First-principles data

LaAm4N5 [I4/m] by DFT (r2SCAN) → volume of the conventional unit cell 324.0 Å³, number of formula units Z 2
LuAlLa6O2 [Pmma] by r2SCAN+D3(BJ) → cell volume V (Z = 2) 523.6 Å³
NdCo9Si4 [I4/mcm] by DFT (r2SCAN) → unit-cell volume 684.9 Å³, number of formula units Z 4, volume per atom 12.23 Å³
HfZrSiO6 [P3m1] by DFT (r2SCAN) → cell volume V 88.85 Å³, number of formula units Z 1, volume per atom 9.872 Å³
Ni3Fe [P63/mmc] by DFT-LDA → unit cell volume (Z = 2) 81.81 Å³, volume per atom 10.23 Å³
BaFe3Ti4O12 [Im-3] by r2SCAN+U → cell volume (40 atoms) 433.2 Å³
Ta2IrAl3 [P63/mmc] by PET-MAD-S 1.6 (machine-learned potential) → volume of the conventional unit cell 183.8 Å³, number of formula units Z 2
ZrS2 [P63mc] by DFT-LDA → cell volume (Z = 2) 129.3 Å³, volume per atom 21.55 Å³
SrPtO3 [P6322] by r2SCAN+D3(BJ) → volume of the conventional unit cell (Z = 2) 152.5 Å³, volume per atom 15.25 Å³
RbMn3O6 [P2/m] by DFT (r2SCAN) → unit cell volume 262.8 Å³, number of atoms in the cell 20
chalcopyrite cadmium silicon arsenide by vdW-DF2 → cell volume V (16 atoms) 430.7 Å³, volume per atom 26.92 Å³
Mg2TiSiO6 [R-3] by hybrid DFT (HSE06) → volume of the conventional unit cell (hexagonal axes, 60 atoms) 567.6 Å³, volume per atom 9.460 Å³